Computed values

According to r2SCAN with independent particles and HSE06's gap, at long wavelengths, Pb1 S3 Zr1 (Pnma, no. 62) (gap: HSE06, wavelength: 589, thickness: 500) has a long-wavelength refractive index (IPA) of 3.17 and an IPA birefringence Δn(0) in the static limit of 0.025.

According to r2SCAN with independent particles and HSE06's gap, at long wavelengths, Cl2 I4 Rb2 Te1 (I4/mmm, no. 139) (gap: HSE06, wavelength: 589, thickness: 500) has a long-wavelength refractive index (IPA) of 2.29 and an IPA birefringence Δn(0) in the static limit of 0.411.